Simulation summary

According to DFT-HSE06, Cs2CuTaSe4 (Fddd) (temperature: 300) has a lattice thermal conductivity along c at 300 K by the Boltzmann equation in HSE06 of 0.17 W/(m K).

According to DFT-HSE06, indium tellurate (In2TeO6) (P4_2/mnm) (temperature: 300) has a lattice thermal conductivity along c at 300 K by the Boltzmann equation in HSE06 of 22.38 W/(m K).